Simulation summary

According to r2SCAN+rVV10, a P3_121 GaPO4(0001)/R-3 NaBiO3(0001) stack has an ideal work of separation (W_sep) of 0.94 J/m^2, a d_min (film–substrate) of 1.84 Å and a potential step due to the interface dipole of 2.72 eV.
At the r2SCAN+rVV10 level, a F-43m Li2AgSb(100)/P2_1/c ZrO2(11-1) stack shows an ideal work of separation (W_sep) of 0.90 J/m^2, a d_min (film–substrate) of 1.87 Å and a potential step due to the interface dipole of -0.18 eV.
At the r2SCAN+rVV10 level, a Pnma PtSi(011)/Pmmn Cu3Sn(100) stack shows an ideal work of separation (W_sep) of 2.09 J/m^2, a d_min (film–substrate) of 2.25 Å and a contact potential difference Φ(film) − Φ(substrate) of 0.32 eV.
At the r2SCAN+rVV10 level, a P4mm BaTiO3(110)/I4_1/amd NbBO4(100) stack shows an ideal work of separation (W_sep) of 1.87 J/m^2, a d_min (film–substrate) of 2.01 Å and a potential step due to the interface dipole of -2.15 eV.
According to r2SCAN+rVV10, a Pm-3m KMgF3(100)/P4/nmm LaCuOSe(102) stack has an ideal work of separation (W_sep) of 0.910 J/m^2, a d_min (film–substrate) of 2.01 Å and a potential step due to the interface dipole of -0.161 eV.
According to r2SCAN+rVV10, an I4/mmm Ba2ZrS4(001)/P-31m InSiTe3(0001) stack has an ideal work of separation (W_sep) of 0.33 J/m^2, a d_min (film–substrate) of 3.52 Å and a potential step due to the interface dipole of -0.43 eV.
According to r2SCAN+rVV10, a R-3 CaSnO3(01-12)/F-43m BN(100) stack has an ideal work of separation (W_sep) of 2.57 J/m^2, a d_min (film–substrate) of 1.40 Å and a potential step due to the interface dipole of -2.07 eV.
According to r2SCAN+rVV10, an Imma BaAg2(011)/Fm-3m Cu(111) stack has an ideal work of separation (W_sep) of 1.77 J/m^2, a d_min (film–substrate) of 2.49 Å and a contact potential difference Φ(film) − Φ(substrate) of -2.66 eV.
At the r2SCAN+rVV10 level, a P-4m2 AlInAs2(100) [zincblende (110)]/Fm-3m PbF2(110) stack shows an ideal work of separation (W_sep) of 1.39 J/m^2, a d_min (film–substrate) of 1.73 Å and a potential step due to the interface dipole of 1.63 eV.
According to r2SCAN+rVV10, a F-43m GaAs(110)/Pnma Bi2S3(100) stack has an ideal work of separation (W_sep) of 0.443 J/m^2, a d_min (film–substrate) of 2.48 Å and a potential step due to the interface dipole of 0.575 eV.
According to r2SCAN+rVV10, a Pm-3m TbZn(111)/Fddd TiSi2(010) stack has an ideal work of separation (W_sep) of 3.48 J/m^2, a d_min (film–substrate) of 2.83 Å and a contact potential difference Φ(film) − Φ(substrate) of -2.15 eV.
At the r2SCAN+rVV10 level, a P-3m1 Ta2C(0001)/Pnma Ir2Si(001) stack shows an ideal work of separation (W_sep) of 5.49 J/m^2, a d_min (film–substrate) of 2.52 Å and a contact potential difference Φ(film) − Φ(substrate) of -0.0215 eV.
According to r2SCAN+rVV10, an Im-3m Nb(110)/R3c ZnSnO3(11-20) stack (remark: this method failed a lab check: work of separation) has an ideal work of separation (W_sep) of 4.20 J/m^2.
At the r2SCAN+rVV10 level, KCl(110) covered by Ti(0001) (remark: this method failed a lab check: a work of adhesion's change between two substrates) shows a separation work of 0.75 J/m^2, an effective work of adhesion min(W_sep, 2γ_metal) of 0.75 J/m^2 and a Young's contact angle of 133 deg.
According to r2SCAN+rVV10, double-layer LaI2 has a work of adhesion (W_ad) of 0.26 J/m^2, an interfacial shear stiffness of 14.8 GPa/nm and an interlayer gap measured between outermost atom centers of 3.231 Å.
According to r2SCAN+rVV10, a Pm-3n Nb3Ge(111)/Fm-3m Ni(111) stack has an ideal work of separation (W_sep) of 3.71 J/m^2, a d_min (film–substrate) of 2.31 Å and a contact potential difference Φ(film) − Φ(substrate) of -1.30 eV.
According to r2SCAN+rVV10, a Pm-3m TiRu(111)/P6_3/mmc LaSeF(0001) stack (remark: this method failed a lab check: work of separation) has an ideal work of separation (W_sep) of 2.03 J/m^2.
At the r2SCAN+rVV10 level, an I4/mcm CuAl2(211)/I4_1/amd SrCu2O2(100) stack (remark: this method failed a lab check: work of separation) shows an ideal work of separation (W_sep) of 2.18 J/m^2.
At the r2SCAN+rVV10 level, Fm-3m PbS(100) on P42/mnm SnO2(100) shows an ideal work of separation (W_sep) of 0.39 J/m^2, a d_min (film–substrate) of 2.59 Å and a potential step due to the interface dipole of -1.02 eV.
At the r2SCAN+rVV10 level, P63/mmc Sr(0001) on Cmc21 Zn2PN3(100) (remark: this method failed a lab check: work of separation) shows an ideal work of separation (W_sep) of 1.52 J/m^2.
At the r2SCAN+rVV10 level, a Fm-3m LiF(100)/Fm-3m GeTe(100) stack shows an ideal work of separation (W_sep) of 0.26 J/m^2, a d_min (film–substrate) of 3.24 Å and a potential step due to the interface dipole of -0.30 eV.
At the r2SCAN+rVV10 level, Ta-ended tungsten carbide-structured TaN(10−11) covered by Ag(001) shows a separation work of 2.86 J/m^2, an effective work of adhesion min(W_sep, 2γ_metal) of 2.59 J/m^2, a Young's contact angle of 0 deg and a metal–substrate distance of 2.34 Å.
At the r2SCAN+rVV10 level, a P-3m1 MgBr2(0001)/Pm-3m KHgF3(100) stack shows an ideal work of separation (W_sep) of 0.300 J/m^2, a d_min (film–substrate) of 3.00 Å and a potential step due to the interface dipole of -0.768 eV.
According to r2SCAN+rVV10, LaScO3(001) covered by Ni(001) (remark: this method failed a lab check: a work of adhesion's change between two substrates) has a separation work of 1.88 J/m^2, an effective work of adhesion min(W_sep, 2γ_metal) of 1.88 J/m^2 and a Young's contact angle of 111 deg.
At the r2SCAN+rVV10 level, Fm-3m Ir2P(110) on P42/mnm SnO2(110) (remark: this method failed a lab check: work of separation) shows an ideal work of separation (W_sep) of 1.44 J/m^2.
At the r2SCAN+rVV10 level, an I4/mmm In(101)/P6_3/mmc PtSn(10-11) stack, fit 4 shows an ideal work of separation (W_sep) of 2.24 J/m^2, a d_min (film–substrate) of 2.63 Å and a contact potential difference Φ(film) − Φ(substrate) of -1.00 eV.
At the r2SCAN+rVV10 level, a Fm-3m Ir2P(111)/P2_1/c La2SiO5(100) stack (remark: this method failed a lab check: work of separation) shows an ideal work of separation (W_sep) of 1.12 J/m^2.
According to r2SCAN+rVV10, Fm-3m Ag(110) on Fm-3m Co2FeAl(110) has an ideal work of separation (W_sep) of 2.68 J/m^2, a d_min (film–substrate) of 2.61 Å and a contact potential difference Φ(film) − Φ(substrate) of -0.606 eV.
At the r2SCAN+rVV10 level, a Pm-3m TiRe(100)/Pnma GeS(100) stack (remark: this method failed a lab check: work of separation) shows an ideal work of separation (W_sep) of 3.24 J/m^2.
At the r2SCAN+rVV10 level, Fd-3m MgCu2(110) on P-4m2 InGaAs2(100) [zincblende (110)] (remark: this method failed a lab check: work of separation) shows an ideal work of separation (W_sep) of 1.71 J/m^2.
According to r2SCAN+rVV10, a P-3m1 Rb2PtC2(10-10)/P-3m1 ZrS2(0001) stack has an ideal work of separation (W_sep) of 0.474 J/m^2, a d_min (film–substrate) of 3.16 Å and a potential step due to the interface dipole of -3.42 eV.
At the r2SCAN+rVV10 level, a P2_12_12 Pd7Se4(100)/Fm-3m TiN(100) stack shows an ideal work of separation (W_sep) of 1.68 J/m^2, a d_min (film–substrate) of 2.03 Å and a contact potential difference Φ(film) − Φ(substrate) of 2.30 eV.